First-principles data

Compound	Symmetry	Functional	Remark	Result
SrTa2Sb2O11	Cm	r2SCAN	-	cell volume 495.4 Å³; number of formula units Z 2
Y2NiRh4B4	Fmmm	r2SCAN	-	cell volume (44 atoms) 570.2 Å³
ZnNiF5	C2/c	r2SCAN+U	-	cell volume (Z = 4) 317.5 Å³
MgSc2SnO6	P-3m1	r2SCAN+D3(BJ)-ATM	-	cell volume (10 atoms) 122.1 Å³
ScNbO4	P-4m2	r2SCAN+D3(BJ)-ATM	-	cell volume 62.93 Å³; number of atoms in the cell 6
Cd3MnTe4	R3m	AM05	-	cell volume (hexagonal axes, Z = 3) 810.6 Å³
HfTaIr6	Fm-3m	r2SCAN	-	cell volume 482.6 Å³; number of formula units Z 4; volume per atom 15.08 Å³
NaCuF3	Pnma	r2SCAN	-	cell volume (20 atoms) 231.0 Å³
MgZn3Hg2Te6	C2	HSE06	-	cell volume 761.9 Å³; number of formula units Z 2; volume per atom 31.75 Å³
InO	I4/mmm	LDA	-	cell volume (Z = 4) 142.4 Å³; volume per atom 17.80 Å³
Zr2WTi2C5	R-3m	r2SCAN	-	cell volume (hexagonal axes) 677.4 Å³; number of atoms in the cell 60
SiGeO4	Cmmm	rigid-ion Morse (force field)	-	cell volume 106.4 Å³; number of formula units Z 2; volume per atom 8.868 Å³
ZrPo	P63/mmc	r2SCAN+SOC	-	cell volume (4 atoms) 104.5 Å³
Li5NI2	Immm	r2SCAN	-	cell volume 325.8 Å³; number of formula units Z 2; volume per atom 20.36 Å³
MoCo	R-3m	EAM (force field)	not the ground state	cell volume (hexagonal axes) 84.20 Å³; number of atoms in the cell 6
Li3MgTaO5	P-1	r2SCAN	-	cell volume 187.4 Å³; number of formula units Z 2
LiCaYMg3N4	P1	r2SCAN+rVV10	-	cell volume (Z = 2) 249.8 Å³
tetragonal V5Si3	-	r2SCAN	-	cell volume (Z = 4) 410.6 Å³
CsKSiSe2S	C2/m	r2SCAN+rVV10	-	cell volume (Z = 4) 769.0 Å³
PtPb4	P4/nbm	PET-MAD-S 1.6 (machine-learned potential)	-	cell volume 279.3 Å³; number of atoms in the cell 10
ScOBr	Imma	rVV10	-	cell volume (12 atoms) 251.8 Å³
Nb2RuCo	P4/mmm	MACE-MPA-0 (machine-learned potential)	not the ground state	cell volume (4 atoms) 61.45 Å³
NaN3	C2/m	vdW-DF-cx	-	cell volume 117.3 Å³; number of formula units Z 2; volume per atom 14.66 Å³
KInF3	R3	HSE06	-	cell volume (hexagonal axes) 598.2 Å³; number of atoms in the cell 30
SrGa2H2	P-3m1	optB88-vdW	-	cell volume 79.00 Å³; number of atoms in the cell 5; volume per atom 15.80 Å³
InAlPAs	Pmn21	r2SCAN	-	cell volume 193.5 Å³; number of atoms in the cell 8; volume per atom 24.18 Å³
Al2B4N3P3	Cm	PET-OMAD-S (machine-learned potential)	-	cell volume (Z = 2) 312.2 Å³
Na4Au2PSb	Amm2	HISS	-	cell volume 384.0 Å³; number of formula units Z 2
KLiNb2O6	R3m	r2SCAN	-	cell volume (hexagonal axes) 466.6 Å³; number of formula units Z 3
Na2CdZn3AlGaS8	P1	MACE-MPA-0 (machine-learned potential)	-	cell volume 362.8 Å³; number of formula units Z 1
Ca2Rh3Sb	R-3m	HSE06	-	cell volume (hexagonal axes) 341.5 Å³; number of atoms in the cell 18
Ca3IrAl3Si2	P-62m	r2SCAN	-	cell volume 178.1 Å³; number of formula units Z 1; volume per atom 19.79 Å³